crystal  space group  functional  result
C15 RbBi$_2$  -  DFT (r2SCAN)  volume of the unit cell (Z = 8) 897.3 Å³
YSbV$_2$O$_8$  I$\bar{4}$m2  hybrid DFT (HSE06)  volume of the unit cell 321.1 Å³; number of formula units Z 2
CaCdSnF$_6$  P312  DFT (r2SCAN)  volume of the unit cell 146.7 Å³; number of atoms in the cell 9
ZrMoPCl  Pmm2  PBE+D3(BJ)  volume of the unit cell (4 atoms) 67.17 Å³
Ca$_2$BiVO$_6$  Cmc2$_1$  r²SCAN+U  volume of the unit cell (Z = 4) 588.0 Å³; volume per atom 14.70 Å³
Na4CrO5  I4  DFT (r2SCAN)  volume of the unit cell 237.4 Å³; number of atoms in the cell 20
YPtPdIn  F-43m  PET-OMat-S (machine-learned potential)  volume of the unit cell (Z = 4) 314.2 Å³
NiZrO3  R3c  DFT (r2SCAN)  volume of the unit cell (hexagonal axes) 338.2 Å³; number of formula units Z 6
BaC2  C2/c  HSE12s  volume of the unit cell 277.5 Å³; number of atoms in the cell 12
TaNbWCu  P4mm  r²SCAN+SOC  volume of the unit cell (4 atoms) 63.82 Å³
Cs$_2$V$_5$O$_{13}$  I4mm  DFT (r2SCAN)  volume of the unit cell 714.0 Å³; number of atoms in the cell 40
MgGaF$_5$  C2/c  DFT (r2SCAN)  volume of the unit cell 327.4 Å³; number of formula units Z 4; volume per atom 11.69 Å³